Computed values

r2SCAN+rVV10 predicts that glassy aluminum silicon oxynitride (Si/(Al+Si) = 0.29, N/(N+O) = 0.17) (remark: a learned potential made the glass) has a gravimetric density of 2.996 g/cm3, a tensile modulus of 153.129 GPa, an average coordination number of the cations of 4.307, an average bond distance of 1.779 Å and a ΔE_f of -2.765 eV/atom.
r2SCAN+U predicts that Cs2PuTa3O12 (R-3m) has an EFG tensor eigenvalue V_zz for Cs of 0.179 ×10²¹ V/m², a η_Q(Cs) of 0.00, a magnitude of the Cs quadrupole coupling constant of 0.015 MHz, a highest ν_NQR(Cs) of 0.003 MHz, an EFG tensor eigenvalue V_zz for Ta of 34.0 ×10²¹ V/m² and a η_Q(Ta) of 0.13.
r²SCAN gives orthorhombic Al2CuHf (Cmcm) an E_form of -0.38 eV/atom.
MACE-MPA-0 (machine-learned potential) gives PtZn8 (I4/mmm) (+1% biaxial strain in the (001) plane) a volume of 14.7 A^3/atom.
r²SCAN predicts that tetragonal Al3InAg12 (P4/mmm) has a shortest Ag–Al bond length of 2.84 Å, a NN Ag–Ag separation of 2.85 Å and a shortest Ag–In bond length of 2.92 Å.
MGGAC predicts that the (100) surface of Cu2O (P43212) (3.7 Å film) (remark: doubtful: a label or description may not fit the structure that was computed) has a surface electron affinity χ of 4.97 eV. As measured, Cu2O (cuprite, Pn-3m) has a surface electron affinity of 3.1 eV (300 K, approximate).
r2SCAN+rVV10 shifted to the HSE06 gap predicts that triclinic C12H14CuF3O2 (P-1) has an absorption threshold for vertical transitions at α = 1 μm⁻¹ of 3.51 eV, a computed offset of the absorption onset above the band gap of 0.06 eV, an absorption threshold for vertical transitions at α = 10 μm⁻¹ of 4.28 eV, a direct contribution to the absorption coefficient at 589 nm of 0.00 per μm and an ideal solar cell efficiency η (thickness L = 0.5 μm, direct absorption) of 1.1 %.
r2SCAN+rVV10 predicts that trigonal SnYCsBr6 (P312) has an E_hull of 49 meV per atom, a cohesive energy (E_coh) of 3.62 eV/atom, a volumetric mass density of 3.69 g/cm3 and a heat of formation with spin-orbit effects included of -1.669 eV/atom.
MACE-MPA-0+D3(BJ) (machine-learned potential) predicts that a sheet of NpTeO5 has an average in-plane Young's modulus of the sheet of 49.55 N/m.
r²SCAN predicts that rhombohedral Fe9Ti2Zr (R-3m) has a shear modulus of 91.8 GPa, a tensile modulus of 230 GPa, a Poisson ratio of 0.25, a volumetric mass density of 7.08 g/cm3, a bulk modulus −V(∂P/∂V) of 155 GPa and a universal elastic anisotropy index of 0.12.
r²SCAN predicts that cubic AlIrTaLi (F-43m) has an E_form of -0.77 eV/atom.
r2SCAN+U predicts that the (10-1) surface plane of cryolite-type sodium hexafluorovanadate(III) (terminated by F over F) has a surface energy σ of 0.55 J/m².
r2SCAN+D3(BJ) predicts that monoclinic C26H10F4S4 (P21/c) (0.5 GPa) (remark: without LO-TO splitting) has a highest optical phonon frequency at Γ of 3246 cm-1.
r²SCAN gives GdPt2 (Fd-3m) a logarithmic derivative of the magnetic moment with respect to volume of 0.10 and a bulk modulus −V(∂P/∂V) of 174 GPa.
r²SCAN predicts that rhombohedral AlInZn3Se5S (R3) has an average high-frequency dielectric constant of 6.081 and a polarization-averaged long-wavelength refractive index of 2.466.
HSE06+D3 predicts that cyclodecasulfur (elemental sulfur) has a computed band gap of 2.97 eV. Measurements on S (Fddd) find a band gap of 2.6 eV (300 K).
HSE06+D3 predicts that monoclinic ZrHgS2 (C2/m) has a volume of 23.9 A^3/atom.
PBEsol predicts that the (100) surface plane of tetragonal Al2SrTe4 (I422) (4.1 Å slab) has a surface IP of 5.44 eV.
HSE06 gives trigonal MoW2Se4S2 (P3m1) a computed direct gap E_g^dir of 1.16 eV, a computed band gap with SOC of 0.85 eV and a computed minimum vertical band gap in the presence of SOC of 0.85 eV.
r2SCAN+U predicts that trigonal RbCrS2O8 (P-3) has a number of 2p electrons per oxygen atom in filled states of 4.9 and a barycentre of the filled part of the O 2p band referenced to the valence band edge E_v of -3.43 eV.
r²SCAN gives Ag8SiSe6 argyrodite (Pmn21) an electron DOS mass m_de of 0.10 m_0, a conduction-band effective DOS at room temperature of 8.5e+17 per cm³, an energy separation between the two lowest conduction bands of 1.38 eV, a valence-band hole effective mass of 1.5 m_0, a valence-band density-of-states effective mass of 2.9 m_0 and a hole effective density of states (Nv) at room temperature of 1.2e+20 per cm³.
PBEsol predicts that the (100) surface plane of orthorhombic MgCaGe (Pnma) (7.4 Å slab) has a computed band gap of 0.00 eV.
HISS predicts that tetragonal Al3Co4Ge (P4/mmm) (remark: doubtful: the cells may be in different spin or electronic states, so their differences needn't come from the stated change) has a lowest zone-center optical phonon frequency (negative if imaginary) of -417.3 cm-1.
r²SCAN gives monoclinic Cu2Pt2Fe (C2/m) a shortest Fe–Pt bond length of 2.58 Å and a NN Cu–Cu separation of 2.60 Å.